Q: What does PET-OMAD-S (machine-learned potential) give for Si7C3 in R3m?
A: The volume of the conventional unit cell (hexagonal axes, Z = 3) is 402.6 Å³.

Task: estimate the HSEsol result for Ca7Sc16VSe32 in C2/m.
Answer: unit cell volume (Z = 2) 2728 Å³

Q: What does DFT-PBEsol give for MnP-type PtGe in Pnma?
A: The unit cell volume is 129.4 Å³, the number of formula units Z is 4 and the volume per atom is 16.17 Å³.

Task: estimate the PET-OMat-S (machine-learned potential) result for Mn2CoSn in F-43m.
Answer: unit cell volume (16 atoms) 220.9 Å³

Task: estimate the DFT (r2SCAN) result for IrZn2 in I4/mmm.
Answer: unit cell volume (Z = 2) 81.54 Å³

Q: What does DFT-PBEsol give for HfMo7 in P4/mmm?
A: The conventional cell volume (8 atoms) is 126.2 Å³ and the volume per atom is 15.77 Å³.

Q: What does r2SCAN+rVV10 give for orthorhombic ZnSnN2 in Pna21?
A: The volume of the unit cell (Z = 4) is 214.2 Å³ and the volume per atom is 13.39 Å³.

Task: estimate the DFT (r2SCAN) result for Rh3TeS in P4mm.
Answer: volume of the unit cell 86.00 Å³ and number of atoms in the cell 5

Q: What does DFT-PBEsol give for Mo6NiS8 in R-3?
A: The unit cell volume (hexagonal axes) is 764.3 Å³ and the number of formula units Z is 3.

Q: What does SevenNet-0 (machine-learned potential) give for Cs3SO4Br in P-43m?
A: The unit-cell volume is 261.7 Å³ and the number of formula units Z is 1.

Q: What does r2SCAN+rVV10 give for RbMo2Br7 in C2?
A: The unit cell volume is 592.6 Å³ and the number of atoms in the cell is 20.

Task: estimate the PET-OMAD-S (machine-learned potential) result for Pb4HgSeTe4 in I4mm.
Answer: unit cell volume 625.3 Å³, number of formula units Z 2 and volume per atom 31.26 Å³